DFT results

With DFT (r2SCAN), we obtain for CaO₁₀P₂Zn₂ (space group Pbcn, #60) a zz component of the Ca electric-field-gradient tensor in its principal axis system of 3.08 ×10²¹ V/m², a (V_xx − V_yy)/V_zz at the Ca site of 0.74, an absolute value of the nuclear quadrupole coupling constant of calcium of 3.04 MHz, a highest ν_NQR(Ca) of 0.613 MHz, a zz component of the Zn electric-field-gradient tensor in its principal axis system of -3.37 ×10²¹ V/m² and a (V_xx − V_yy)/V_zz at the Zn site of 0.67.

With DFT (r2SCAN), we obtain for Hf6AuSn (space group Pm-3) a zz component of the Hf electric-field-gradient tensor in its principal axis system of 16.6 ×10²¹ V/m², a (V_xx − V_yy)/V_zz at the Hf site of 0.88, an absolute value of the nuclear quadrupole coupling constant of hafnium of 1351 MHz, a highest ν_NQR(Hf) of 265 MHz, a zz component of the Au electric-field-gradient tensor in its principal axis system of 0.00 ×10²¹ V/m² and a zz component of the Sn electric-field-gradient tensor in its principal axis system of 0.00 ×10²¹ V/m².

Calculations on CsH₂Te (space group Cmcm, #63) with r2SCAN+rVV10 yield a zz component of the Cs electric-field-gradient tensor in its principal axis system of 6.01 ×10²¹ V/m², a (V_xx − V_yy)/V_zz at the Cs site of 0.72, an absolute value of the nuclear quadrupole coupling constant of cesium of 0.498 MHz, a highest ν_NQR(Cs) of 0.101 MHz, a zz component of the H electric-field-gradient tensor in its principal axis system of 3.18 ×10²¹ V/m² and a (V_xx − V_yy)/V_zz at the H site of 0.04.

With DFT (r2SCAN), we obtain for In₃Sc₁₂Zn (space group P4/mmm, #123) a zz component of the Zn electric-field-gradient tensor in its principal axis system of -0.22 ×10²¹ V/m², a (V_xx − V_yy)/V_zz at the Zn site of 0.00, an absolute value of the nuclear quadrupole coupling constant of zinc of 0.637 MHz and a highest ν_NQR(Zn) of 0.191 MHz.

With DFT (r2SCAN), we obtain for Ca₃Ga₉In₂ (space group Immm, #71) a zz component of the In electric-field-gradient tensor in its principal axis system of -6.56 ×10²¹ V/m², a (V_xx − V_yy)/V_zz at the In site of 0.58, an absolute value of the nuclear quadrupole coupling constant of indium of 123 MHz and a highest ν_NQR(In) of 19.9 MHz.

Calculations on AgO₆Sr₅ (space group C2/m, #12) with DFT (r2SCAN) yield a zz component of the Ag electric-field-gradient tensor in its principal axis system of -7.16 ×10²¹ V/m² and a (V_xx − V_yy)/V_zz at the Ag site of 0.09.

With DFT (r2SCAN), we obtain for Os₃Re (space group P6₃/mmc, #194) a zz component of the Re electric-field-gradient tensor in its principal axis system of -9.08 ×10²¹ V/m², a (V_xx − V_yy)/V_zz at the Re site of 0.00, an absolute value of the nuclear quadrupole coupling constant of rhenium of 426 MHz and a highest ν_NQR(Re) of 128 MHz.

Calculations on CaMnSrTe₃ (space group Cmcm, #63) with r2SCAN+rVV10 yield a zz component of the Sr electric-field-gradient tensor in its principal axis system of -2.92 ×10²¹ V/m², a (V_xx − V_yy)/V_zz at the Sr site of 0.11, an absolute value of the nuclear quadrupole coupling constant of strontium of 21.5 MHz, a highest ν_NQR(Sr) of 3.59 MHz, a zz component of the Ca electric-field-gradient tensor in its principal axis system of 0.54 ×10²¹ V/m² and a (V_xx − V_yy)/V_zz at the Ca site of 0.07.

Calculations on RaAgAmS3 (space group C2/m) with r2SCAN+rVV10 yield a zz component of the Ag electric-field-gradient tensor in its principal axis system of -4.80 ×10²¹ V/m², a (V_xx − V_yy)/V_zz at the Ag site of 0.34, a zz component of the Ra electric-field-gradient tensor in its principal axis system of 7.30 ×10²¹ V/m² and a (V_xx − V_yy)/V_zz at the Ra site of 0.80.

With r2SCAN+U, we obtain for MnO₈S₂Sr (space group R3̄, #148) a zz component of the Sr electric-field-gradient tensor in its principal axis system of 0.55 ×10²¹ V/m², a (V_xx − V_yy)/V_zz at the Sr site of 0.00, an absolute value of the nuclear quadrupole coupling constant of strontium of 4.05 MHz, a highest ν_NQR(Sr) of 0.674 MHz, a zz component of the Mn electric-field-gradient tensor in its principal axis system of -1.19 ×10²¹ V/m² and a (V_xx − V_yy)/V_zz at the Mn site of 0.00.

Calculations on Ag₅CuLa₆ (space group Cmmm, #65) with DFT (r2SCAN) yield a zz component of the Cu electric-field-gradient tensor in its principal axis system of -0.40 ×10²¹ V/m², a (V_xx − V_yy)/V_zz at the Cu site of 0.23, an absolute value of the nuclear quadrupole coupling constant of copper of 2.13 MHz and a highest ν_NQR(Cu) of 1.08 MHz.

Calculations on NbRuZr₂ (space group P4/mmm, #123) with DFT (r2SCAN) yield a zz component of the Zr electric-field-gradient tensor in its principal axis system of 0.29 ×10²¹ V/m², a (V_xx − V_yy)/V_zz at the Zr site of 0.00, an absolute value of the nuclear quadrupole coupling constant of zirconium of 1.22 MHz, a highest ν_NQR(Zr) of 0.365 MHz, a zz component of the Nb electric-field-gradient tensor in its principal axis system of 3.09 ×10²¹ V/m² and a (V_xx − V_yy)/V_zz at the Nb site of 0.00.